Simulation summary

CeBC₃ (Cmmm) by GGA-PBE → cell volume (20 atoms) 211.0 Å³, volume per atom 10.55 Å³
YCd₂SbO₆ (R3) by r²SCAN → cell volume V (hexagonal axes) 395.1 Å³, number of atoms in the cell 30
cotunnite-type SrH₂ by PET-OMAD-S (machine-learned potential) → conventional cell volume (12 atoms) 171.0 Å³
Ca₂Rh₂SiGeN₂ (P2₁/m) by PET-OMAD-S (machine-learned potential) → conventional cell volume (16 atoms) 252.4 Å³, volume per atom 15.78 Å³
PbHfO4 (Cmmm) by r²SCAN+rVV10 → conventional cell volume 158.3 Å³, number of formula units Z 2
FrCs3Br4 (Cmmm) by r²SCAN → conventional cell volume 796.2 Å³, number of atoms in the cell 16
Y8Si (C2/m) by r²SCAN → unit cell volume (36 atoms) 1125 Å³
CsIO3 (Pmn21) by GGA-PBEsol → unit cell volume (10 atoms) 195.4 Å³
TaV₂CN₂ (P3m1) by PET-MAD-S 1.6 (machine-learned potential) → volume of the unit cell (6 atoms) 57.08 Å³
Cs2V2TeSSe4 (P1) by HSE06 → cell volume V 329.0 Å³, number of atoms in the cell 10
half-Heusler TiNiSn (F-43m) by r²SCAN+rVV10 → cell volume 204.1 Å³, number of atoms in the cell 12
Hg₂TeS (P4̄m2) by PET-OMAD-S+D3(BJ) (machine-learned potential) → volume of the unit cell (4 atoms) 115.1 Å³
Bi4Se3SCl4 (Pm) by r²SCAN+D3(BJ) → unit cell volume (12 atoms) 331.5 Å³, volume per atom 27.62 Å³
La₂N (R3̄m) by r²SCAN+rVV10 → unit-cell volume (hexagonal axes) 235.7 Å³, number of formula units Z 3, volume per atom 26.19 Å³
kesterite-type Li₂CuPS₄ by LDA → volume of the conventional unit cell (Z = 2) 283.8 Å³, volume per atom 17.74 Å³
Cu₂Pb₃Se₃Te₂ (R3̄m) by r²SCAN → unit cell volume (hexagonal axes, Z = 3) 766.7 Å³
Bi₂Si₂O₇ (C2/m) by r²SCAN+D3(BJ)-ATM → volume of the conventional unit cell (22 atoms) 302.5 Å³
Sc₄HfTiNb₂Ge₄ (I4̄2m) by r²SCAN → conventional cell volume 462.1 Å³, number of atoms in the cell 24
Sr₂AgMg (P4/mmm) by r²SCAN → volume of the unit cell (4 atoms) 132.4 Å³, volume per atom 33.10 Å³
HfAu₃ (R3̄m) by r²SCAN → volume of the unit cell (hexagonal axes) 660.6 Å³, number of atoms in the cell 36, volume per atom 18.35 Å³
Hf2Zr2TiCrN6 (C2) by r²SCAN (remark: not the ground state) → volume of the conventional unit cell (Z = 2) 266.1 Å³
Ba3SnTi2O9 (P-3m1) by HSE06 → cell volume 195.5 Å³, number of formula units Z 1, volume per atom 13.03 Å³
AgFeOF₂ (Ima2) by r²SCAN+U → volume of the conventional unit cell 238.8 Å³, number of formula units Z 4, volume per atom 11.94 Å³
SnGe (P6₃mc) by TM (remark: doubtful: the cell isn't fully relaxed) → unit cell volume (8 atoms) 225.6 Å³